- Al₉Fe₂Sr (P6/mmm): r2SCAN meta-GGA unit cell volume 212.3 Å³, number of formula units Z 1
- Pt₈Gd (I4/mmm): GGA-PBE unit cell volume (Z = 2) 299.2 Å³, volume per atom 16.62 Å³
- CuSeS₃ (P1̄): r2SCAN+rVV10 unit cell volume 1696 Å³, number of formula units Z 16, volume per atom 21.20 Å³
- CoO₂ (Pnma): r2SCAN meta-GGA cell volume V 109.3 Å³, number of formula units Z 4